Task: estimate the MS0 result for LiAgHgSiSe3Te (space group P1).
Answer: cell volume V (8 atoms) 208.3 Å³

Q: What does r²SCAN give for NbP (space group P-6m2)?
A: The cell volume V is 31.96 Å³ and the number of formula units Z is 1.

Q: What does rev-vdW-DF2 give for CdSn3O4 (space group P4mm)?
A: The cell volume V is 144.3 Å³, the number of formula units Z is 1 and the volume per atom is 18.04 Å³.

Task: estimate the AM05 result for Li2PtGa (space group F-43m).
Answer: cell volume V (Z = 4) 214.8 Å³

Task: estimate the r²SCAN result for MgIr2Zn6 (space group R-3m).
Answer: cell volume V (hexagonal axes) 376.1 Å³, number of formula units Z 3 and volume per atom 13.93 Å³

Q: What does GGA-PBEsol give for Ti3Ir2NiGaSi2 (space group Amm2)?
A: The cell volume V (18 atoms) is 249.1 Å³.

Q: What does PET-MAD-S 1.6 (machine-learned potential) give for Mg2Zn4Se5Te (space group P3)?
A: The cell volume V is 298.6 Å³ and the number of formula units Z is 1.

Task: estimate the HSE06 result for BeGaB3O7 (space group C2/m).
Answer: cell volume V (48 atoms) 362.4 Å³ and volume per atom 7.550 Å³

Task: estimate the HISS+SOC result for Si7Ge9 (space group P3m1).
Answer: cell volume V 339.4 Å³ and number of formula units Z 1

Task: estimate the MACE-MPA-0 (a learned potential that was trained on PBE), at its own relaxed structure and not DFT's result for CaF2 (space group Fm-3m).
Answer: cell volume V 169.3 Å³, number of atoms in the cell 12 and volume per atom 14.11 Å³

Task: estimate the r²SCAN result for Ba2SrMg (space group P4/mmm).
Answer: cell volume V (4 atoms) 210.4 Å³

Task: estimate the MACE-MPA-0 (machine-learned potential) result for Sn5Ge2Pb3 (space group Imm2).
Answer: cell volume V 701.2 Å³ and number of formula units Z 2

Task: estimate the r2SCAN+rVV10 result for CsSc(SeO3)2 (space group Pnma).
Answer: cell volume V (Z = 4) 669.2 Å³ and volume per atom 16.73 Å³

Task: estimate the r²SCAN result for Ca4MnSi3 (space group I4/mcm).
Answer: cell volume V (32 atoms) 782.4 Å³ and volume per atom 24.45 Å³

Q: What does SG4 give for Ta2NbMoC3 (space group R3m)?
A: The cell volume V (hexagonal axes, 21 atoms) is 248.8 Å³.

Q: What does GGA-PBEsol give for SrCaPb2Te4 (space group Cmmm)?
A: The cell volume V is 536.5 Å³ and the number of formula units Z is 2.